First-principles data

ordered Mg0.5Hg0.5Te0.25Se0.75 (Cm) by r²SCAN => electron effective mass 0.12 mₑ
LaPd2GaGe (P4/nmm) by r²SCAN => mean atoms-in-molecules (AIM) basin volume for La 21.7 Å^3, mean atoms-in-molecules (AIM) basin volume for Pd 20.8 Å^3, mean atoms-in-molecules (AIM) basin volume for Ga 16.3 Å^3, mean atoms-in-molecules (AIM) basin volume for Ge 17.8 Å^3
NbV2Si (Cmcm) by r²SCAN => resistivity × MFP, worst axis 18.0 ×10⁻¹⁶ Ω m²
Na2PdH6 (Fm-3m) by r²SCAN => average QTAIM charge of Na 0.87 e, average QTAIM charge of Pd 0.07 e, average QTAIM charge of H -0.30 e
Ca3OsN3 (P63/m) by r²SCAN => plasma frequency 0.89 eV, root-mean-square Fermi velocity 1.59 ×10⁵ m/s, ρ_0λ product 122 ×10⁻¹⁶ Ω m², lowest free-carrier plasma energy 0.66 eV, ħω_p (max) 0.98 eV, best-axis ρλ 112 ×10⁻¹⁶ Ω m²
CeSH (P63/mmc) by HSE => maximum spin magnetic moment on a single atom 0.917 μ_B
La3Te4Br (Pnma) by HSE => calculated E_gap 0.48 eV
Al2AsSb (Pmn21) by r²SCAN => lowest optical phonon frequency at Γ (imaginary shown as negative) 52.06 cm-1, average lattice thermal conductivity at 300 K 36.42 W/m-K, orientation-averaged phonon thermal conductivity at 300 K for isotopically pure material 37.22 W/m-K
rutile ZnF2 by r²SCAN => B/G ratio 3.12, P-wave velocity V_P 5.81 km s⁻¹, transverse sound velocity 2.75 km s⁻¹, mean acoustic wave velocity 3.10 km s⁻¹, T_Debye 408 K, amorphous limit of the lattice thermal conductivity 1.2 W/m-K; vs measured: longitudinal speed of sound 5.737 km/s (rutile, 298 K, Hill average of single-crystal constants, ultrasonic pulse), transverse speed of sound 2.82 km/s (rutile, 296 K, isotropic Hill average from single-crystal elastic constants, ultrasonic pulse), Debye temperature 280 K (rutile, powder, effective value, low temperature, Mössbauer and specific heat)
UO2F2 (R-3m), 2D sheet, number of layers: 2 by rVV10+SOC => surface ionization potential (IP) 8.92 eV
IrRu (I41/amd) by HSE (remark: doubtful: it includes the strain energy of another functional's geometry) => enthalpy of formation 0.00 eV per atom
Mg0.375Zn0.625SiP2 (I-42d), random alloy by HSE => E_c(k ≈ (0.1, 0, 1)) − E_VBM 2.23 eV
Sr3Pt8In (R3m) by r²SCAN => unscreened free-electron (Drude) plasma energy 3.52 eV, minimum principal-axis bare plasma energy ħω_p,min 3.28 eV, plasmonic FOM (−Re ε/Im ε) at 633 nm 0.10, absorptance averaged over the solar spectrum in the opaque limit 42 %, visible transmittance T_vis at a film thickness of 10 nm 23 %, hyperbolic window width 0.00 eV
RbLi2BiBr6 (R-3) by AM05 => electron effective mass 0.82 mₑ
Sr2YAu2 (P4/mbm) by r²SCAN => calculated fundamental gap including spin–orbit effects 0.00 eV
CsYSnCl6 (P312) by HSE => calculated E_gap 4.82 eV